DFT results

Formula & Space group & Method & Atomic volume [Å^3/atom] \\
\hline
Sn4ZnMgO10 & Amm2 & r2SCAN meta-GGA & 13.1 \\